Calculated properties

1. Ir7Pt [Fmm2]: DFT-r2SCAN conventional cell volume (Z = 4) 463.5 Å³, volume per atom 14.48 Å³